Computed values

r²SCAN gives alpha-SrCN2 (Pnma, no. 62) a NN C–N separation of 1.23 Å and a NN Sr–N separation of 2.61 Å.

r²SCAN predicts that cubic Bi2Mg6PN (Fm-3m, no. 225) has an E_above_hull of 35 meV atom⁻¹, a cohesive energy (E_coh) of 2.87 eV per atom, a crystallographic density D_x of 5.07 g/cc and a formation energy with SOC of -0.556 eV per atom.

r²SCAN gives tetragonal ordered Ba0.25Sr0.75In (P4/mmm, no. 123) a Re(ε) at 633 nm of -6.4 and an imaginary relative permittivity (2nk) at 633 nm of 12.

r2SCAN+U predicts that Ba2YCr2F11 (P32) has an electric field gradient V_zz at Y of -8.13 ×10²¹ V/m² and an asymmetry parameter of the electric field gradient at Y of 0.40.

r²SCAN gives orthorhombic AuRu3Sc (Pbcm, no. 57) an average volume per atom of 15.7 Å^3/atom.

r²SCAN predicts that cubic Zr2Lu2S7 (Fd-3m, no. 227) has a calculated band gap of 0.77 eV.

r2SCAN+rVV10 with HSE06 band edges gives I41/a CaWO4(112) on P63mc CdSe(10-10), fit 2 a valence-band edge of CaWO4 above that of CdSe of -2.85 eV and a conduction-band edge of CaWO4 above that of CdSe of 1.27 eV.

r2SCAN+U predicts that triclinic MnAgF6 (P-1, no. 2) has a largest local moment of 2.46 μB, a saturation magnetic polarisation J_s of 0.23 T and a magnetic energy difference ΔE = E_other − E_FM (lowest-energy other order) of -18 meV per magnetic atom.

r²SCAN predicts that rhombohedral Hf2InNS2 (R-3m, no. 166) has a compression modulus of 72 GPa.

GGA-PBEsol predicts that cubic InIrNbLi (F-43m, no. 216) (remark: doubtful) has a static relative permittivity of 39.7.

SevenNet-0 (machine-learned potential) predicts that trigonal Sn2Au3Ni6Pd (P-3m1, no. 164) (remark: without LO-TO splitting) has a highest phonon wavenumber at q = 0 (without LO–TO splitting) of 190 cm^-1.

r2SCAN+rVV10 gives the (012) surface of Hf2Zr4AgHg (Pmmm) a work function Φ of 3.87 eV.

HSE predicts that A15 Ta3Au (Pm-3n) (-0.5% uniaxial strain along [001]) has a lowest ω_opt(Γ) (< 0 if imaginary) of 79.20 cm^-1.

r²SCAN gives Ta5Rh4Pt (P4/mmm) a NN Ta–Rh separation of 2.77 Å and a nearest-neighbour Pt–Pt distance of 2.84 Å.

r²SCAN predicts that orthorhombic PtRh2 (Pnma, no. 62) has a mean imaginary part of the interband dielectric function from 800 to 2500 nm of 59.

r²SCAN predicts that rhombohedral IrNd2K2O7 (R-3c, no. 167) has a root mean square atomic displacement (O, ∥ c, 298 K) of 0.092 Å and a r.m.s. amplitude of thermal vibration of O transverse to the c-axis at T = 298 K of 0.107 Å.

r²SCAN predicts that MgP4O11 (Cmce) has a calculated minimum direct energy gap of 6.12 eV.

r²SCAN gives rhombohedral SbCr2AlO6 (R3, no. 146) an average volume per atom of 10.5 Å^3/atom.

r2SCAN+rVV10 predicts that an orthorhombic V2B3 (010)/rock-salt MgO (100) junction has a shortest nearest-neighbour distance across the interface of 2.10 Å and an interface dipole of 2.69 eV.

r2SCAN shifted to the HSE06 gap predicts that CsRh(SeO4)2 (P-3) has a threshold energy for direct absorption of 1 per micrometer of 4.01 eV, a calculated absorption threshold measured from the band-gap energy of 0.17 eV, a threshold energy for direct absorption of 10 per micrometer of 4.23 eV, a 589 nm absorption coefficient due to k-conserving transitions of 0.00 per μm and a limiting efficiency of a 0.5-micrometre-thick solar cell based on the direct absorption spectrum of 0.1 %.

r2SCAN + SOC gives tetragonal Au4Fe (I4/m, no. 87) a MAE/V of 0.77 MJ/m³ and a magnetic anisotropy ΔE of 0.40 meV per magnetic atom.

r2SCAN+rVV10 predicts that trigonal Hg2SrRb3Cl9 (P-3m1, no. 164) has a number of electrons in occupied 4p states per Rb atom of 6.0, a rubidium 4p band centre (filled states only, valence band top at zero) of -9.44 eV, a number of electrons in occupied 5d states per Hg atom of 10, a mercury 5d band centre (filled states only, valence band top at zero) of -5.38 eV, a number of electrons in occupied 3p states per Cl atom of 5.7 and a chlorine 3p band centre (filled states only, valence band top at zero) of -1.59 eV.

r²SCAN gives orthorhombic W5Nb (Cmmm, no. 65) an avg. Bader vol. (Nb) of 13.3 Å³ and an avg. Bader vol. (W) of 16.8 Å³.

r²SCAN predicts that monoclinic TaCuO3 (C2/m, no. 12) has a net spin moment of 0.00 Bohr magnetons per atom.